[PET-MAD-S 1.6 (machine-learned potential)] Hg5S4Te (space group R3m, No. 160): minimum optical phonon frequency ω_min at the Γ point (imaginary modes negative) = 16.34 1/cm